DFT results

hexagonal Y$_8$CuIn$_3$ [P6$_3$mc, #186] by r2SCAN => volume of the unit cell (Z = 2) 665.3 Å³
orthorhombic Cu$_4$CoNiSn$_2$ [Amm2, #38] by SevenNet-l3i5 (machine-learned potential) => volume of the unit cell (Z = 2) 219.4 Å³